GaSrB<sub>2</sub>S<sub>3</sub>O<sub>3</sub> (space group P1, triclinic); r2SCAN; conventional cell volume (Z = 1): 154.2 Å³
SbOCl (antimony oxychloride) (space group P4/nmm, tetragonal); BLYP+D3; conventional cell volume: 116.5 Å³; number of atoms in the cell: 6
Co<sub>6</sub>WTa (space group P4/mmm, tetragonal); r2SCAN; conventional cell volume (Z = 1): 91.84 Å³
ClF<sub>3</sub> (chlorine trifluoride) (space group P1, triclinic); r2SCAN+rVV10; conventional cell volume: 61.52 Å³; number of atoms in the cell: 4
ScZr2Au3Al3 (space group Amm2); HSE06; conventional cell volume: 332.4 Å³; number of atoms in the cell: 18
Sr2GaBr (space group Cmcm); r2SCAN+rVV10; conventional cell volume: 505.8 Å³; number of atoms in the cell: 16
In<sub>3</sub>La<sub>6</sub>PSe<sub>2</sub> (space group C2/m, monoclinic); r2SCAN; conventional cell volume: 758.7 Å³; number of formula units Z: 2
AgCa (space group Cmcm, orthorhombic); PET-OMat-S (machine-learned potential); conventional cell volume (8 atoms): 219.0 Å³; volume per atom: 27.38 Å³